DFT (r2SCAN) gives GeSi10C in P3m1 a cell volume V of 224.8 Å³ and a number of formula units Z of 1.